Calculated properties

formula & space group & theory & result \\
\hline
BaSr & P4/mmm & DFT (PBEsol) & volume of the conventional unit cell 112.1 Å³; number of atoms in the cell 2; volume per atom 56.04 Å³ \\
Cs$_3$AgO & P6$_3$/mmc & r²SCAN+rVV10 & volume of the conventional unit cell 379.0 Å³; number of formula units Z 2 \\
Na$_4$AuBr$_2$Cl & P2/m & optB88-vdW & volume of the conventional unit cell 207.5 Å³; number of atoms in the cell 8 \\
KRh$_2$P$_2$ & I4/mmm & r2SCAN meta-GGA & volume of the conventional unit cell 199.8 Å³; number of atoms in the cell 10 \\